Na$_{2}$TeO$_{4}$ (110) surface (Pbam, No. 55) / r²SCAN / surface formation energy: 0.66 J/m²
indium zirconium selenide (InZr$_{2}$Se$_{4}$) (P2/m, No. 10) / r²SCAN+rVV10 / bulk modulus: 35 GPa
amorphous Al$_{50}$N$_{50}$, tin-on-aluminum substitution (Sn$_{Al}$), ⟨…⟩ over sites / HSE (remark: this method failed its lab check in oxides; a learned potential made the glass) / (+1/0) CTL above the VBM: 2.31 eV / (+1/0) CTL below the CBM: 1.21 eV / (0/-1) CTL above the VBM: 1.94 eV / (0/-1) CTL below the CBM: 1.58 eV / (+1/-1) CTL above the VBM: 2.12 eV / (+1/-1) CTL below the CBM: 1.39 eV
LaScAu2Ga2 (P-3m1) / r²SCAN / E$_{form}$: -0.87 eV/atom
Ti$_{4}$Ba$_{2}$O$_{9}$F$_{2}$ (C2/m, No. 12), at a temperature of 300 K / r²SCAN / cubic-to-harmonic force ratio in percent at classical thermal displacements: 14 / 100 × τ$_{4ph}$⁻¹/τ$_{total}$⁻¹ for heat-carrying modes: 7 / percentage of κ$_{lat}$ carried by phonon coherences: 18
Sr$_{2}$TiO$_{9}$P$_{2}$ (Cc, No. 9), oxygen interstitial (O$_{i}$) / r²SCAN with HSE06 band edges / no. of unpaired e⁻ (charge +2): 0.00 / no. of unpaired e⁻ (charge +1): 1 / no. of unpaired e⁻ (charge 0): 0.00 / no. of unpaired e⁻ (charge -2): 0.00
Sr$_{2}$BN$_{2}$F (Pnma, No. 62), carbon-on-nitrogen substitution (C$_{N}$), 4c position, (x, y, z) = (0.15, 0.25, 0.93), growth chemical potentials minimizing the defect's E$_{form}$ / r²SCAN with HSE06 band edges / formation energy E$_{f}$ of the defect with charge +1 for a Fermi level at the top of the valence band: 1.01 eV / formation energy E$_{f}$ of the defect with charge 0 for a Fermi level at the top of the valence band: 1.61 eV / formation energy E$_{f}$ of the defect with charge -1 for a Fermi level at the top of the valence band: 3.27 eV
barium strontium calcium fluoride (BaSrCaF$_{6}$) (Imm2, No. 44) / r²SCAN / low-frequency dielectric constant: 7.9